crystal, symmetry, system, method, result
GeSSe (Se fraction 0.104), "Pnma, #62", random solid solution, DFT-HSE06, "energy of the lowest conduction band near the k-point (0, 0.48, 0.09) above the valence-band top 1.72 eV; energy of the lowest conduction band near the k-point (0, 0.38, 0.22) above the valence-band top 1.76 eV"
(Ta0.625Nb0.375)2O5, "C2/c, #15", random solid solution, DFT-HSE06, "energy of the lowest conduction band near the k-point (0.17, 0.44, −0.08) above the valence-band top 4.41 eV; Ec(k) − E_VBM at zone-boundary k = (0.5, 0.5, 0) 4.45 eV; energy of the lowest conduction band near the k-point (0, 0.56, 0) above the valence-band top 4.47 eV; Ec(k) − E_VBM at zone-boundary k = (1, 0, 0) 4.62 eV"